Task: estimate the r²SCAN result for GaSb2O6 in P42/mnm.
Answer: mean Bader basin volume V_Bader of Ga 7.4 Å3, mean Bader basin volume V_Bader of Sb 10.4 Å3 and mean Bader basin volume V_Bader of O 12.8 Å3

Task: estimate the r²SCAN+rVV10 result for Gd3CI3 in P21/m.
Answer: C-site V_zz 0.44 ×10²¹ V/m² and EFG asymmetry parameter η at the C site 0.91

Task: estimate the r²SCAN result for Rb4GeO4 in P21/c.
Answer: energy above the ground-state hull 0.0 meV per atom, crystal binding energy relative to isolated atoms 3.79 eV per atom and calculated density 4.24 g/cc

Task: estimate the PBEsol result for Pt7Al in Fm-3m (+3% uniaxial strain along [111], other dimensions held).
Answer: calculated VBM–CBM gap 0.00 eV

Q: What does r²SCAN give for Sc3NiPd2 in P-3m1?
A: The Ni-site V_zz is 0.41 ×10²¹ V/m², the EFG asymmetry parameter η at the Ni site is 0.00, the magnitude of the Ni quadrupole coupling constant is 1.62 MHz and the highest NQR transition frequency for Ni is 0.810 MHz.

Task: estimate the r²SCAN result for Zr2CoNi in P21/m.
Answer: maximum integrated spin magnetization within an atomic sphere 0.85 μ_B

Q: What does r²SCAN give for InIrO4 in P2/c (at 600 K)?
A: The phonon thermal conductivity along the a axis is 5.4 W/mK, the κ_L along b is 5.1 W/mK and the κ_ph ∥ c is 8.0 W/mK.

Q: What does r²SCAN+rVV10 give for C6H18ClN3O7S in P31c?
A: The energy offset between the first and second valence bands is 0.00 eV.

Q: What does r²SCAN give for Mn2TiGa in P4/mmm?
A: The lightness (L*) is 79, the redness (a*) is -1, the b* value is 6 and the C* is 6.

Task: estimate the r²SCAN result for Sm2TlTe in Cmcm.
Answer: cutoff MFP giving half of the total lattice thermal conductivity at 300 K by the BTE with the r2SCAN meta-GGA 30.9 nm and 4-phonon to total scattering rate ratio for heat-carrying modes (phonon BTE, r2SCAN, 300 K) 12.0 %

Q: What does r²SCAN give for HfCoRhCu in Pmmm?
A: The d ln M/d ln V is 1.92 and the hydrostatic bulk modulus is 185 GPa.

Q: What does r²SCAN give for SrCo2B2 in I4/mmm?
A: The Re(ε) at 633 nm is 3.4 and the ε″(633 nm) is 14.

Task: estimate the r²SCAN+SOC result for Ag2CuPS4 in I-4.
Answer: electrical conductivity per relaxation time σ/τ of the undoped material at 900 K 0.0011 ×10¹⁸ per Ω m s

Task: estimate the r²SCAN result for RuPd7 in Fm-3m.
Answer: elastic tensor component C11 220 GPa, elastic tensor component C12 168 GPa and elastic tensor component C44 84.8 GPa

Q: What does r²SCAN+rVV10 give for the tetragonal ZrO2(001)/SrO(100) interface, coincidence cell 2?
A: The interfacial work of separation is 0.857 J/m2, the shortest interfacial contact distance is 1.96 Å and the dipole potential step across the interface is 1.82 eV.

Q: What does r²SCAN with HSE06 band edges give for F on S's site in Ca2P2S6 in P21/c (site 4e at 0.08 0.19 0.93, in the growth that favours it most) (remark: further charges may be stable)?
A: The E_form (E_F at midgap) is 1.37 eV.

Q: What does HSE06 give for NaPdPtO4 in Imma?
A: The calculated direct band gap is 2.27 eV.

Task: estimate the r²SCAN result for Rh8Pd in I4/mmm.
Answer: distance between nearest rhodium atoms 2.65 Å and nearest-neighbour bond length d(Rh–Pd) 2.72 Å

Task: estimate the r²SCAN result for ordered Hf0.5Zr0.5 in C2/m.
Answer: free-carrier plasma energy without interband screening 4.06 eV, lowest bare plasma energy over all polarisations 3.99 eV, negative of the ratio of the real to the imaginary part of the permittivity at 633 nm 0.03, solar absorptance of an opaque sample 40 % and luminous transmittance T_lum for a 10 nm thin film 16 %

Task: estimate the HSE06 result for SrMn2Cl6 in P-31m.
Answer: maximum absolute local magnetic moment on Mn (atomic-sphere integration) 4.50 μ_B

Q: What does r²SCAN give for Y2Cu12Al5 in R-3m?
A: The Re(ε) at 633 nm is -11 and the ε″(633 nm) is 12.

Task: estimate the the Bethe-Salpeter equation for an X-ray absorption spectrum (on r²SCAN's bands) result for Zn3V2O8 in Cmce (remark: at one of O's 3 sites).
Answer: σ_abs at the first O K-edge XAS peak (BSE) 2.18 Mb

Task: estimate the r²SCAN result for the 193Ir Mössbauer spectrum of RhIrPt6 in C2/m.
Answer: isomer shift at Ir nuclei with respect to a metallic Ir absorber -0.71 mm/s

Q: What does r²SCAN give for HfZrSi in Fmmm?
A: The B_0 is 140 GPa.